First-principles data

Zn4HgSe3Te2 (R3m) by r2SCAN → lowest ω_opt(Γ) (< 0 if imaginary) 18.52 cm-1
LiAg2SbS4 (I-4), +1% uniaxial strain along [110], other dimensions held by HSE06 → lowest ω_opt(Γ) (< 0 if imaginary) 34.96 cm-1
Al3GaN4 (P-43m), external pressure of 5 GPa by r2SCAN → lowest ω_opt(Γ) (< 0 if imaginary) 253.5 cm-1, average lattice thermal conductivity at 300 K 146.6 W m⁻¹ K⁻¹, directionally averaged lattice thermal conductivity at 300 K without isotope scattering 155.4 W m⁻¹ K⁻¹
BiNaS2 (R-3m) by r2SCAN → lowest ω_opt(Γ) (< 0 if imaginary) -78.07 cm-1, mean electronic dielectric constant ε∞ 6.540, direction-averaged n(0) 2.557, birefringence Δn (ne − no) -0.839
K2NiF4-type Ca2SiO4, +2% isotropic strain within the (100) plane by r2SCAN → lowest ω_opt(Γ) (< 0 if imaginary) 190.7 cm-1, mean electronic dielectric constant ε∞ 3.497, direction-averaged n(0) 1.870; vs expt.: unstrained Ca2SiO4 (larnite): refractive index = 1.715 (at 589 nm, single tabulated value)
damiaoite (In2Pt), +2.25% strain along [110], no Poisson relaxation by HSE06 → lowest ω_opt(Γ) (< 0 if imaginary) 123.9 cm-1
TiAg2BaF8 (P2/m) by PET-MAD-S 1.6 (machine-learned potential) → lowest ω_opt(Γ) (< 0 if imaginary) 36.94 cm-1
BeNa2SnS4 (I-4) by PET-OMat-S (machine-learned potential) → lowest ω_opt(Γ) (< 0 if imaginary) 94.29 cm-1
CdCN2 (R-3m), +3% shear strain between [0001] and [11-20] by PET-OMat-S (machine-learned potential) → lowest ω_opt(Γ) (< 0 if imaginary) 169.8 cm-1
NbTe2IBr (P-1) by HSE06+D3(BJ) → lowest ω_opt(Γ) (< 0 if imaginary) 60.03 cm-1
Zn3HgCd2S6 (P3m1), -1% isotropic strain within the (10-10) plane by PBEsol → lowest ω_opt(Γ) (< 0 if imaginary) 22.67 cm-1
Ac2CdO4 (I4/mmm) by PBEsol → lowest ω_opt(Γ) (< 0 if imaginary) -131.0 cm-1
GaSrN (P4/nmm), uniaxial [100] strain of -1% by MACE-MPA-0 (machine-learned potential) → lowest ω_opt(Γ) (< 0 if imaginary) 64.10 cm-1
Sr2IrCuN2 (Pmmm) by HSE06 → lowest ω_opt(Γ) (< 0 if imaginary) 68.59 cm-1
Hg2Zn3S2Te3 (R3m), +4.5% shear strain between [1-100] and [11-20] by Stillinger-Weber (force field) → lowest ω_opt(Γ) (< 0 if imaginary) 28.19 cm-1
ScPd2Te3 (P-3m1) by PBEsol → lowest ω_opt(Γ) (< 0 if imaginary) 30.09 cm-1
zircon-type ScPO4 (I41/amd) by PBEsol → lowest ω_opt(Γ) (< 0 if imaginary) 118.3 cm-1, average lattice thermal conductivity at 300 K 16.13 W m⁻¹ K⁻¹, 300 K lattice thermal conductivity (LTC) transverse to the c axis 13.47 W m⁻¹ K⁻¹, c-axis lattice thermal conductivity at 300 K 21.47 W m⁻¹ K⁻¹, directionally averaged lattice thermal conductivity at 300 K without isotope scattering 16.16 W m⁻¹ K⁻¹
W3RuN4 (P-3m1) by PET-MAD-S 1.6 (machine-learned potential) → lowest ω_opt(Γ) (< 0 if imaginary) 43.37 cm-1
gamma-P3N5, external pressure of 16 GPa by r2SCAN → lowest ω_opt(Γ) (< 0 if imaginary) 285.3 cm-1, average lattice thermal conductivity at 300 K 126.2 W m⁻¹ K⁻¹, directionally averaged lattice thermal conductivity at 300 K without isotope scattering 126.5 W m⁻¹ K⁻¹
GaAlLu6N2 (Fm-3m), lattice fixed to that of Sc6AlGaN2 by PET-OMat-S (machine-learned potential) → lowest ω_opt(Γ) (< 0 if imaginary) 40.88 cm-1
CaCu2SiS4 (I-42m), +0.8% uniaxial strain along [100] by LDA → lowest ω_opt(Γ) (< 0 if imaginary) 53.73 cm-1
Rb4TeSe (P4/mmm) by PET-OMAD-S (machine-learned potential) → lowest ω_opt(Γ) (< 0 if imaginary) 50.59 cm-1
Ga4PAs2Sb (I-4), -3% strain along [110], no Poisson relaxation by LC-ωPBE → lowest ω_opt(Γ) (< 0 if imaginary) 87.37 cm-1
Au5Rh (C2/m) by PET-OMat-S (machine-learned potential) → lowest ω_opt(Γ) (< 0 if imaginary) 50.79 cm-1